Calculated properties

- rocksalt EuSe: BEEF-vdW (remark: the same as without the splitting, since it is a metal in BEEF-vdW) highest vibrational frequency at Γ including longitudinal-transverse optical splitting 120 1/cm; vs experiment: zone-centre LO phonon = 189 cm⁻¹ (cubic, 2 K, IR measurement)